Computed values

When ZrTaAl2 [Pnma] is calculated with r2SCAN meta-GGA, the second-order elastic constant C44 is 111 GPa, the second-order elastic constant C55 is 84.2 GPa and the second-order elastic constant C66 is 105 GPa.
When Fr2ZnS2 [Ibam] is calculated with r2SCAN+rVV10, the second-order elastic constant C44 is 2.6 GPa, the second-order elastic constant C55 is 16.1 GPa and the second-order elastic constant C66 is 2.7 GPa.
We ran r2SCAN+rVV10 on C29H33BNO2P [P1] and found that its second-order elastic constant C45 is 1.4 GPa, its second-order elastic constant C46 is -0.9 GPa and its second-order elastic constant C56 is -1.3 GPa.
We ran r2SCAN meta-GGA on Tl2Pt(CN)4 [P21/c] and found that its second-order elastic constant C44 is 4.1 GPa, its second-order elastic constant C55 is 9.4 GPa, its second-order elastic constant C66 is 4.6 GPa, its second-order elastic constant C15 is -5.6 GPa, its second-order elastic constant C25 is 1.6 GPa and its second-order elastic constant C35 is -6.6 GPa.
When Cu2GeS3 [Imm2] is calculated with r2SCAN meta-GGA, the second-order elastic constant C11 is 124 GPa, the second-order elastic constant C12 is 41.2 GPa, the second-order elastic constant C13 is 71.7 GPa, the second-order elastic constant C22 is 147 GPa, the second-order elastic constant C23 is 63.6 GPa and the second-order elastic constant C33 is 111 GPa.
We ran r2SCAN meta-GGA on SrAg2Se2 [I4/mmm] and found that its second-order elastic constant C11 is 100 GPa, its second-order elastic constant C12 is 31.3 GPa, its second-order elastic constant C13 is 35.6 GPa, its second-order elastic constant C33 is 104 GPa, its second-order elastic constant C44 is 8.6 GPa and its second-order elastic constant C66 is 22.5 GPa.
When Y2Cu(SO4)2(TeO3)2 [P-1] is calculated with r2SCAN meta-GGA, the second-order elastic constant C44 is 36.3 GPa, the second-order elastic constant C55 is 49.2 GPa, the second-order elastic constant C66 is 31.2 GPa, the second-order elastic constant C14 is 7.5 GPa, the second-order elastic constant C15 is 0.6 GPa and the second-order elastic constant C16 is 11.2 GPa.
When NiGeSbO6 [P-31c] is calculated with r2SCAN+U, the second-order elastic constant C11 is 329 GPa, the second-order elastic constant C12 is 144 GPa, the second-order elastic constant C13 is 94.5 GPa, the second-order elastic constant C33 is 199 GPa, the second-order elastic constant C44 is 74.8 GPa and the second-order elastic constant C15 is -9.3 GPa.
We ran r2SCAN meta-GGA on Ag5TeO6 [C2/m] (remark: elastically unstable) and found that its second-order elastic constant C44 is -8.7 GPa, its second-order elastic constant C55 is 18.0 GPa, its second-order elastic constant C66 is -5.4 GPa, its second-order elastic constant C15 is 11.2 GPa, its second-order elastic constant C25 is 1.7 GPa and its second-order elastic constant C35 is 12.1 GPa.
We ran r2SCAN+rVV10 on C18H16BrN [P-1] and found that its second-order elastic constant C24 is 0.8 GPa, its second-order elastic constant C25 is -0.2 GPa, its second-order elastic constant C26 is 0.5 GPa, its second-order elastic constant C34 is 0.0 GPa, its second-order elastic constant C35 is 2.3 GPa and its second-order elastic constant C36 is -0.6 GPa.
When Ca3RuN3 [Cmcm] is calculated with r2SCAN meta-GGA, the second-order elastic constant C44 is 52.5 GPa, the second-order elastic constant C55 is 45.7 GPa and the second-order elastic constant C66 is 55.8 GPa.
We ran r2SCAN meta-GGA on CsGa7 [R-3m] and found that its second-order elastic constant C11 is 78.0 GPa, its second-order elastic constant C12 is 44.0 GPa, its second-order elastic constant C13 is 15.3 GPa, its second-order elastic constant C33 is 91.8 GPa, its second-order elastic constant C44 is 30.1 GPa and its second-order elastic constant C14 is -0.9 GPa.